Calculated properties

We ran r2SCAN meta-GGA on Te incorporated on the Al site (Te_Al) in melt-quenched amorphous Al28.57Mg14.29O57.14 (mean of the individual site values) (remark: the same calculation in HSE06 failed its lab check; a learned potential made the glass) and found that its (3+/2+) thermodynamic transition level above the valence band edge is 0.44 eV, its (2+/+) thermodynamic transition level above the valence band edge is 0.08 eV, its (+/0) thermodynamic transition level above the valence band edge is 2.96 eV and its (3+/+) thermodynamic transition level above the valence band edge is 0.26 eV.
We ran DD-RSH-CAM on a Sb vacancy (V_Sb) in tantalum ruthenium antimonide TaRuSb (No. 216) and found that its (+/0) thermodynamic transition level above the valence band edge is 0.64 eV, its (+/0) thermodynamic transition level below the conduction band edge is 0.46 eV, its (0/−) thermodynamic transition level above the valence band edge is 0.77 eV, its (0/−) thermodynamic transition level below the conduction band edge is 0.34 eV, its (−/2−) thermodynamic transition level above the valence band edge is 0.89 eV and its (−/2−) thermodynamic transition level below the conduction band edge is 0.22 eV.
We ran r2SCAN meta-GGA on intermetallic YTi2Sn (No. 63) and found that its slope of ln(magnetic moment) vs. ln(volume) is 1.74 and its K is 86.6 GPa.
We ran r²SCAN+rVV10 on BaV2O2F8 (No. 2) and found that its conduction-band effective mass is 15.00 m_0.
We ran r²SCAN+rVV10 on Ti5TaAl2C4 (P-3m1) and found that its ΔHf is -0.90 eV/atom.
We ran r2SCAN meta-GGA on FePt3Cu2 (Cmmm) and found that its slope of ln(magnetic moment) vs. ln(volume) is 0.37 and its K is 214 GPa.
We ran BEEF-vdW on InGaSTe (P-3m1) and found that its elastic constant C44 is 4.52 GPa and its ν_VRH is 0.255.
When Bi3SbTe6 (No. 166) is calculated with r²SCAN+rVV10, the linear pressure coefficient of Eg is -130 meV/GPa, the computed volumetric deformation potential of the energy gap is 3.61 eV, the computed change in the smallest direct energy gap per unit volumetric strain is 3.61 eV and the K is 27.7 GPa.
We ran r2SCAN meta-GGA on the iron boride Fe3B4 (No. 71) and found that its C11 is 362 GPa, its C12 is 174 GPa, its C13 is 164 GPa, its C22 is 512 GPa, its C23 is 170 GPa and its C33 is 525 GPa.
When Ag2CuVTe4 (P-42m) is calculated with the RPA on formation and cohesion (on r²SCAN's orbitals), the RPA formation energy is -0.197 eV/atom.
When Sn2TiSe5Te (No. 156) is calculated with r²SCAN+rVV10, the electronic density of states near the Fermi level (within about 0.2 eV) is 0.210 states/eV per atom.
When a Sr vacancy (V_Sr) in Sr2BN2F (No. 62) (direct coordinates 0.18 0.25 0.52, Wyckoff symbol 4c) is calculated with DD-RSH-CAM, the (2+/+) thermodynamic transition level above the valence band edge is 1.08 eV, the (2+/+) thermodynamic transition level below the conduction band edge is 3.92 eV, the (+/−) thermodynamic transition level above the valence band edge is 1.21 eV, the (+/−) thermodynamic transition level below the conduction band edge is 3.79 eV, the (−/2−) thermodynamic transition level above the valence band edge is 1.58 eV and the (−/2−) thermodynamic transition level below the conduction band edge is 3.42 eV.
We ran r²SCAN + spin-orbit coupling on the bismuth magnesium selenide Bi2MgSe4 (No. 166) (remark: The undoped crystal's own electrons and holes change the coefficient by 10 μV/K or more up to 10¹⁸ per cm³ at 600 K and up to 10¹⁹ at 900 K, and the second set's often at heavier doping and lower temperature too. Those values, of which some even have their sign reversed, hang on the gap, and on giving electrons and holes the same relaxation time. r2SCAN usually makes a gap too narrow. HSE06 gives these bands a gap of 0.51 eV) and found that its S_undoped(300 K) with DOS scattering is -482 μV/K, its S_undoped(600 K) with DOS scattering is -275 μV/K and its S_undoped(900 K) with DOS scattering is -195 μV/K.
When the strontium nickel hydride SrNiH3 (No. 194) is calculated with r2SCAN meta-GGA (remark: the magnetic order is undecided), the maximum local magnetic moment is 0.24 μB, the magnetisation μ0M is 0.00 T, the Fermi-level spin polarization magnitude is 0.00 % and the energy advantage of parallel spin alignment over the best alternative arrangement is -2 meV per magnetic atom.
We ran r²SCAN+rVV10 shifted to the HSE06 gap on C14H17N3O4 (No. 2) and found that its static index of refraction (electronic only) is 1.86, its optical dielectric constant is 3.46, its n(589 nm) is 1.98, its zero-frequency electronic birefringence Δn(0) is 0.610, its birefringence at 589 nm is 0.828 and its direct absorption onset at α = 1 μm⁻¹ is 3.13 eV.
We ran r2SCAN meta-GGA on K(HF)(H2PO4) (No. 14) and found that its electron effective mass for density of states calculations is 0.53 m_0, its effective density of states for electrons at T = 300 K is 9.7e+18 cm⁻³, its energy distance from the lowest conduction band to the next is 1.62 eV, its effective hole mass for density of states calculations is 35 m_0, its effective density of states for holes at T = 300 K is 5.2e+21 cm⁻³ and its E(VB) − E(VB−1) is 0.00 eV.
When the strontium palladium platinum phosphide Sr2Pd2Pt2P3 (No. 119) is calculated with r2SCAN meta-GGA, the plasma frequency is 3.27 eV, the square root of the mean-square Fermi velocity is 4.97 ×10⁵ m/s, the λ × ρ0 is 23.7 ×10⁻¹⁶ Ω m², the minimum plasma frequency is 1.85 eV, the maximum plasma frequency is 3.78 eV and the resistivity scaling figure of merit ρλ for the best axis is 18.1 ×10⁻¹⁶ Ω m².
When TaNi2Al5 (I4/mmm) is calculated with r2SCAN meta-GGA, the volume is 13.7 Å³/atom.
We ran r2SCAN meta-GGA on intermetallic TiIrCu (No. 63) and found that its ε1 at 633 nm is 2.3 and its imaginary dielectric function ε2(633 nm) is 22.
When Sc(C2H3O3N2)(OH)F (P21) (gap: HSE06, wavelength: 589, thickness: 500) is calculated with r²SCAN with independent particles and HSE06's gap, at 589 nm, the real part of the refractive index at 589 nm (provided the direct gap exceeds the photon energy) is 1.64 and the refractive-index anisotropy Δn at 589 nm (when below the direct energy gap) is 0.188.
When the lanthanum copper aluminum germanide La2Cu3AlGe4 (No. 115) is calculated with r2SCAN meta-GGA, the average La Bader charge is 1.51 e, the average Cu Bader charge is -0.26 e, the average Al Bader charge is 1.57 e and the average Ge Bader charge is -0.95 e.
We ran r²SCAN+rVV10 on CeSe2Br2 (No. 12) (for T = 300 K) and found that its median heat-carrier speed in the least thermally conductive direction is 0.87 km s⁻¹ and its τ_median of heat carriers along the axis of smallest κ is 19 ps.
We ran HISS on AgCuCl6 (R-3) and found that its volume is 22.7 Å³/atom.
When intermetallic Hf2Cd (No. 139) is calculated with r2SCAN meta-GGA, the width of the photon-energy range with hyperbolic dispersion is 0.00 eV and the mean imaginary dielectric constant ε₂ due to interband transitions at wavelengths of 800 to 2500 nm is 34.
When a-Co81P19 is calculated with r2SCAN meta-GGA (remark: a learned potential made the glass; some cells are partly ordered), the vibrational specific heat (harmonic, T = 100 K) is 0.236 kJ/(kg K), the vibrational specific heat (harmonic, T = 150 K) is 0.326 kJ/(kg K), the vibrational specific heat (harmonic, T = 200 K) is 0.375 kJ/(kg K), the vibrational specific heat (harmonic, T = 250 K) is 0.403 kJ/(kg K), the vibrational specific heat (harmonic, T = 300 K) is 0.420 kJ/(kg K) and the vibrational specific heat (harmonic, T = 400 K) is 0.439 kJ/(kg K).
We ran r²SCAN+U+rVV10 shifted to the HSE06 gap on the thallium copper manganese chloride Tl3CuMn2Cl8 (No. 164) and found that its static index of refraction (electronic only) is 1.91, its optical dielectric constant is 3.64, its n(589 nm) is 1.96, its zero-frequency electronic birefringence Δn(0) is 0.092, its birefringence at 589 nm is 0.103 and its Abbe number (νd) is 26.
When Aea2 Si2CN4(100) on F-43m AlSb(110) is calculated with r²SCAN+rVV10, the work per unit area to separate the interface into two free surfaces is 0.939 J m-2, the d_min (film–substrate) is 1.88 Å and the interface dipole potential is 0.589 eV.
When Ti3CO (No. 15) is calculated with r2SCAN meta-GGA, the C_abs/V of a small sphere in water (400–700 nm) is 19 μm²/μm³ and the C_abs/V of a small sphere in water (700–1350 nm) is 5.1 μm²/μm³.
We ran WC on Ga substituting for Mg in Ca2MgO3 (P-3m1) (1 in 4) (remark: doubtful: the moment doesn't fit the electron count, so bands are partly filled on this k-mesh) and found that its net magnetic moment of the simulation cell (spin only) is 0.846 μB and its maximum local spin moment is 0.270 μB.
We ran r2SCAN meta-GGA on intermetallic V2Pd2Pt (No. 65) and found that its V 3d orbital occupancy per atom is 3.8, its barycentre of the filled part of the V 3d band referenced to the Fermi energy is -1.85 eV, its Pd 4d orbital occupancy per atom is 9.3, its barycentre of the filled part of the Pd 4d band referenced to the Fermi energy is -3.25 eV, its Pt 5d orbital occupancy per atom is 8.8 and its barycentre of the filled part of the Pt 5d band referenced to the Fermi energy is -4.37 eV.
When rhombohedral gallium fluoride (10-14) on a cubic lead telluride (100) substrate is calculated with r²SCAN+rVV10, the work per unit area to separate the interface into two free surfaces is 0.22 J m-2, the d_min (film–substrate) is 2.94 Å and the interface dipole potential is 0.52 eV.
We ran MACE-MPA-0 (machine-learned potential) on HfGeO4 (I41/amd) and found that its isotropic shear modulus μ (Hill approximation) is 76.84 GPa, its Young's modulus E in the Hill approximation is 204.2 GPa, its elastic constant C11 is 337.7 GPa, its elastic constant C12 is 81.29 GPa, its elastic constant C13 is 137.8 GPa and its elastic constant C33 is 429.7 GPa.